DFT results

Q: What does HSE06 give for Ca2SnO4 (space group Pbam) (+3% biaxial strain in the (001) plane, other dimensions held)?
A: The computed VBM–CBM gap is 4.29 eV.
As measured, unstrained Ca2SnO4 (Pbam) has a band gap of 5.05 eV.

Q: What does an estimate of Ce³⁺'s light (r2SCAN+U ΔSCF and a learned potential's force constants) give for monoclinic Rb₅Gd₂Sc₃O₁₀ (space group P2/c)?
A: The estimated Stokes shift of the Ce³⁺ emission is 0.34 eV and the estimated bandwidth of each component of the Ce³⁺ emission doublet at room temperature is 257 meV.

Task: estimate the r2SCAN+U result for gillespite-type CaCrSi₄O₁₀.
Answer: K/μ 2.82, longitudinal elastic wave velocity (vl) 7.33 km/s, transverse elastic wave velocity vt 3.60 km/s, mean sound speed 4.04 km/s, θD 512 K and minimum lattice thermal conductivity 1.5 W/(m K)

Task: estimate the r2SCAN with HSE06's opening result for a-SiO₂/largely crystalline HfO₂ with a layer of (P,Ga)Ox, P:Ga = 75:25 (remark: a learned potential made the glass).
Answer: computed electronic band gap of the slab model 4.871 eV

Task: estimate the r2SCAN result for monoclinic Ca₂MgUS₆ (space group P2₁/c).
Answer: EFG tensor eigenvalue Vzz for Ca -1.73 ×10²¹ V/m², EFG asymmetry parameter η at the Ca site 0.84, absolute value of the nuclear quadrupole coupling constant of calcium 1.71 MHz, highest-frequency Ca NQR line 0.339 MHz, EFG tensor eigenvalue Vzz for Mg 0.27 ×10²¹ V/m² and EFG asymmetry parameter η at the Mg site 0.77

Q: What does r2SCAN+rVV10 with HSE06 band edges give for I4/mcm Hf2Si(211) on F-43m BP(110) (remark: this method failed a lab check: a barrier's change between two metals on one substrate)?
A: The n-type SBH is 1.20 eV and the p-type SBH is 0.746 eV.

Q: What does LDA give for CO₂-III (remark: doubtful: it includes the strain energy of another functional's geometry)?
A: The ΔEf is -1.41 eV/atom.

Task: estimate the r2SCAN result for orthorhombic Sc₂Pd₅Au (space group Pbam).
Answer: optical dielectric constant (real part, 633 nm) 23 and imaginary part of the relative permittivity at 633 nm 34

Task: estimate the r2SCAN result for the (210) surface of CsLiCdP2O7 (space group Pmc21) (ending in half a plane of O over half a plane of Cs2Li4O4, half a plane of O and O).
Answer: surface energy per unit area 0.66 J/m²

Q: What does r2SCAN give for hexagonal Hf₂GeSb (space group P6₃/mmc)?
A: The absorptive part of the interband relative permittivity at 3 eV is 12 and the absorptive part of the interband relative permittivity at 5 eV is 13.

Task: estimate the r2SCAN result for trigonal LuAlWO₆ (space group P312).
Answer: frequency of the lowest Γ-point optical mode (negative values denote imaginary frequencies) 121.9 1/cm, ⟨ε∞⟩ 4.307, static refractive index n(0) averaged over directions 2.075 and double refraction (ne − no) -0.089

Task: estimate the the study of adsorption in HSE06+D4 (starting from r2SCAN+rVV10's structures) result for the (310) facet of orthorhombic Ag₂GeS₃ (space group Cmc2₁) (slab: large).
Answer: adsorption energy of hydrogen from HSE06 with the D4 dispersion correction 0.57 eV

Task: estimate the r2SCAN shifted to the HSE06 gap result for monoclinic KGaNpO₅ (space group C2/c).
Answer: direct-transition absorption onset at α = 1 × 10⁴ cm⁻¹ 4.30 eV, computed onset–gap separation (E_onset − E_gap) 0.70 eV, direct-transition absorption onset at α = 10 × 10⁴ cm⁻¹ 4.49 eV, direct optical absorption coefficient α at λ = 589 nm 0.00 per μm and ideal solar conversion efficiency of a 0.5 micron thick PV cell without phonon-assisted absorption 0.0 %

Task: estimate the r2SCAN result for monoclinic Pd₂PtAu₆ (space group C2/m).
Answer: optical dielectric constant (real part, 633 nm) -9.4 and imaginary part of the relative permittivity at 633 nm 17

Task: estimate the r2SCAN result for amorphous hafnium aluminum zirconium silicon oxide (Al/(Hf+Al+Zr+Si) = 0.25, Zr/(Hf+Al+Zr+Si) = 0.17, Si/(Hf+Al+Zr+Si) = 0.12) (remark: a learned potential made the glass).
Answer: static dielectric constant 15.861

Q: What does r2SCAN+U give for FeSeO4 (space group Pmn21)?
A: The mh* (∥ a) is 23 m₀ and the hole eff. mass (c direction) is 25 m₀.